DFT results

We ran r2SCAN on Na3Y(CO3)3 (space group Ama2) (remark: signs depend on the cell's orientation) and found that its lattice-mediated part of the Pockels coefficient r33 is -2.41 pm/V, its lattice-mediated part of the Pockels coefficient r13 is -0.04 pm/V, its lattice-mediated part of the Pockels coefficient r51 is -0.10 pm/V, its lattice-mediated part of the Pockels coefficient r42 is -0.53 pm/V and its lattice-mediated part of the Pockels coefficient r23 is -0.51 pm/V.